Simulation summary

Ca2Y3S6 in C2/m
functional: r²SCAN
DOS at the Fermi level: 0.24 per eV per atom

Sr2PdIrO6 in C2/m
functional: r²SCAN
E_form: -1.76 eV per atom

PtCu2Ga in P4/mmm
functional: PBEsol
remark: doubtful: differences from other cells or methods may come from unequal k-meshes, smearings or other settings
lowest q = 0 optical phonon frequency ν_opt (minus sign if imaginary): 114.0 cm-1

Sc4Os7Ge6 in Im-3m
functional: r²SCAN
electric field gradient (EFG) V_zz at scandium nuclei: 7.13 ×10²¹ V/m²
asymmetry parameter of the electric field gradient at Sc: 0.00
modulus of the scandium nuclear quadrupole coupling e²Qq/h: 37.9 MHz
highest Sc NQR frequency: 8.13 MHz
electric field gradient (EFG) V_zz at germanium nuclei: -3.13 ×10²¹ V/m²
asymmetry parameter of the electric field gradient at Ge: 0.00

MgZn2O3 in I4/mmm, under 1.5 GPa pressure
functional: PET-MAD-S 1.6 (machine-learned potential)
κ_l,avg (300 K): 14.55 W/mK
in-plane (⊥ c) lattice thermal conductivity at room temperature: 15.80 W/mK
isotropic average of the lattice thermal conductivity tensor at room temperature in the absence of isotopic disorder: 14.81 W/mK

In5Te in Cm
functional: r²SCAN
E_form: -0.09 eV per atom

hexagonal Ru7B3(11-20)/A15 Cr3Si(110) interface
functional: r²SCAN+rVV10
ideal work of separation: 6.44 J/m2
shortest film–substrate distance: 2.07 Å
work function difference (film minus the substrate): 0.677 eV

SrO3 in Aea2
functional: r²SCAN
remark: signs depend on the cell's orientation
second-order nonlinear coefficient d33: -3.45 pm/V
second-order nonlinear coefficient d32: 1.69 pm/V
second-order nonlinear coefficient d31: 0.55 pm/V

BaSrO2 in P-6m2, 1 + 1 superlattice
functional: LDA
bulk modulus K: 92 GPa

Ta2WO5I6 in C2, no spin
functional: r²SCAN+D4
ρ_calc: 6.12 g cm⁻³

ErSi2 in P6/mmm
functional: BEEF-vdW
cell length a: 4.076 Å
unit cell dimension c: 3.864 Å
measured: a = 3.799, c = 4.089 Å (AlB2 type)

Sc2Rh2Zn15 in R-3m
functional: r²SCAN
electric field gradient (EFG) V_zz at scandium nuclei: -1.46 ×10²¹ V/m²
asymmetry parameter of the electric field gradient at Sc: 0.00
modulus of the scandium nuclear quadrupole coupling e²Qq/h: 7.76 MHz
highest Sc NQR frequency: 1.66 MHz
electric field gradient (EFG) V_zz at rhodium nuclei: 4.02 ×10²¹ V/m²
asymmetry parameter of the electric field gradient at Rh: 0.00